Simulation summary

Compound & Symmetry & Case & Method & Remark & Binding energy of one added H atom [eV] & Volume that one added H atom takes up [Å³] & Change of the cell's net moment with one H atom added [μB] \\
\hline
Sc₂Ni & P6̄2m & hydrogen interstitial & r2SCAN meta-GGA & - & 0.85 & 1.0 & 0.00 \\
LaNdAl₄ & P6/mmm & hydrogen interstitial & r2SCAN meta-GGA & 4f moments left out & 0.53 & 5.3 & 0.00 \\
Pd₂B & Pnnm & hydrogen interstitial & r2SCAN meta-GGA & - & -0.62 & 3.0 & 0.00 \\
YPd₂Si₂ & I4/mmm & hydrogen interstitial & r2SCAN meta-GGA & - & -0.56 & 3.0 & 0.00 \\
BaSr3Al8 & Pmm2 & interstitial H & r2SCAN meta-GGA & - & 0.22 & 3.7 & 0.00 \\
Ra₄Sr₂Al₉ & R3̄m & hydrogen interstitial & r2SCAN meta-GGA & - & 0.59 & -5.1 & 0.00 \\
CsBiF6 & R-3 & interstitial H & r2SCAN meta-GGA & - & 1.27 & 17.4 & 0.00 \\
Pd2Ga3 & P-3m1 & interstitial H & r2SCAN meta-GGA & - & -0.82 & 5.6 & 0.00 \\
ZrNb2B6 & P6/mmm & interstitial H & r2SCAN meta-GGA & - & -2.08 & 2.7 & 0.00 \\